Simulation summary

r²SCAN+U predicts that Li4CrTaO6 (space group C2, No. 5) has a mean Cr spin magnetic moment including the spin polarization it induces of 3 Bohr magnetons.
r²SCAN+U gives MnSnGeO6 (space group P42nm, No. 102) a mean Mn spin magnetic moment including the spin polarization it induces of 3 Bohr magnetons.
r²SCAN+U predicts that CaW2O2(PO4)2 (space group Fddd, No. 70) has a mean W spin magnetic moment including the spin polarization it induces of 2 Bohr magnetons.